crystal & space group & case & theory & result \\
\hline
L10 PdCd & - & - & r²SCAN & interband ε2 (3 eV) 6.9; interband ε2 (5 eV) 5.4 \\
triclinic NiV(BO$_3$)$_2$ & P-1 & - & r2SCAN+U & rms displacement along one axis at 0 K (Ni) 0.039 Å; rms displacement along one axis at 0 K (V) 0.036 Å; rms displacement along one axis at 0 K (B) 0.051 Å; rms displacement along one axis at 0 K (O) 0.051 Å \\
Zr2TiC3 & P-3m1 & - & r²SCAN & resistivity times mean free path along worst axis 29.5 ×10⁻¹⁶ Ω m² \\
tetragonal ScTi$_2$AlC & P4/mmm & - & r²SCAN & mean Bader charge (Sc) 1.49 e; mean Bader charge (Ti) 1.24 e; mean Bader charge (Al) -1.61 e; mean Bader charge (C) -2.36 e \\
rhombohedral Mg$_3$Zn$_2$O$_5$ & R-3m & under biaxial strain of +0.8% in the (0001) plane & r²SCAN & volume 9.6 Å³/atom \\
CsAlH & R-3m & - & r2SCAN+rVV10 & energy above hull 62 meV/atom; cohesive energy 2.44 eV/atom; density 3.32 g/cm³ \\
monoclinic AmOBr$_3$ & C2/m & - & r2SCAN+rVV10 & formation energy -1.45 eV/atom \\
anti-K2NiF4-type Ca$_4$Bi$_2$O & - & - & r2SCAN+rVV10 & mean on site force constant (Ca) 79 N/m; mean on site force constant (Bi) 81 N/m; mean on site force constant (O) 91 N/m \\
BaMg(CO3)2 & R-3c & electrons & HSE06 + SOC & Seebeck coefficient at 900 K (doping 1e+18 per cm³) -671 μV/K; Seebeck coefficient at 900 K (doping 1e+19 per cm³) -474 μV/K; Seebeck coefficient at 900 K (doping 1e+20 per cm³) -281 μV/K; Seebeck coefficient at 900 K (doping 1e+21 per cm³) -115 μV/K \\
Y6CoBi2 & P-62m & - & r²SCAN & largest atomic moment 1.34 μB; magnetisation 0.16 T; size of the spin polarisation at Fermi level 35 %; lead of parallel spins over the best other order 21 meV per magnetic atom \\
monoclinic Ca$_2$MgRhO$_6$ & C2/m & - & r²SCAN & elastic constant (C44) 58.3 GPa; elastic constant (C55) 82.3 GPa; elastic constant (C66) 44.1 GPa; elastic constant (C15) -4.1 GPa; elastic constant (C25) -16.5 GPa; elastic constant (C35) -20.4 GPa \\
triclinic ZnIn$_2$Te$_2$Se$_2$ & P1 & - & r2SCAN and r2SCAN+rVV10 & largest Pockels coefficient 6.34 pm/V; largest n3r 147 pm/V; largest n3r over the permittivity along the field 13.1 pm/V \\
triclinic Au$_2$In$_5$Sn$_3$ & P1 & - & GGA-PBEsol & formation energy -0.13 eV/atom \\
La3Al2N3 & I4/mmm & - & r²SCAN & formation energy -1.20 eV/atom \\
rhodonite (manganese metasilicate) & - & (01-1) face, terminated by half a plane of O, with Mn (out of MnO), O (out of MnO), half a plane of O and Si beneath, from the bulk band edges & r2SCAN+U & surface ionization energy 6.30 eV \\
tetragonal AcBi$_2$O$_4$Br & P4/mmm & - & r2SCAN shifted to the HSE06 gap + SOC & calculated onset above band gap 1.00 eV; onset of direct absorption at 10 per μm 3.24 eV; direct absorption at 589 nm 0.00 per μm; efficiency of an ideal solar cell 0.5 μm thick by direct absorption 4.8 % \\
monoclinic TlAg$_2$ICl$_2$ & P2$_1$/m & - & r2SCAN+rVV10 & nearest neighbours (Ag–Cl) 2.59 Å; nearest neighbours (Ag–I) 2.86 Å; nearest neighbours (Tl–Cl) 2.99 Å \\
tetragonal ZnGa$_6$SnN$_8$ & P-42m & - & GGA-PBEsol & formation energy -0.41 eV/atom \\
CuAl & P-6m2 & - & r²SCAN & elastic constant (C11) 194 GPa; elastic constant (C12) 88.4 GPa; elastic constant (C13) 76.5 GPa; elastic constant (C33) 273 GPa; elastic constant (C44) 59.9 GPa \\
Sc5PSe5 & C2/m & - & r²SCAN & elastic constant (C46) -0.1 GPa \\
PtSTe/MoSTe van der Waals heterostructure & - & - & HSE06 with r2SCAN's spin-orbit shift & calculated lower sheet's gap 1.49 eV; calculated upper sheet's gap 1.23 eV \\
tetragonal SrMgCoGa$_2$ & P4/mmm & AFM, alternating (100) planes & GGA-PBEsol & largest spin moment on one atom 0.000 μB; energy relative to the ferromagnetic start 3.11 meV per Co atom \\
tetragonal Ba$_2$SrMg & P4/mmm & - & r²SCAN & net magnetic moment 0.10 μB/atom \\
tetragonal Ca$_5$AgGa$_4$ & P4/mmm & - & r²SCAN & field gradient Vzz (Ag) -0.82 ×10²¹ V/m²; field gradient's asymmetry (Ag) 0.00 \\